First-principles data

Within r²SCAN, CoFe$_2$Se$_4$ (20-1) (No. 12) (outermost layer Se, subsurface Se and Fe) is found to have a cleavage energy per unit area of 7.2 meV/Å² and a mean in-plane tensile surface stress of 0.2 N/m.